Calculated properties

1. Sc2RhSi2 (C2/m): r²SCAN unscreened plasma energy of the conduction electrons 2.63 eV, lowest principal unscreened plasma frequency 2.17 eV, first (lowest) plasmon energy 17.49 eV, total solar absorptance of an opaque surface 49 %, visible transmittance T<sub>vis</sub> at a film thickness of 10 nm 28 %, width of the energy range where the principal components of Re ε differ in sign 0.00 eV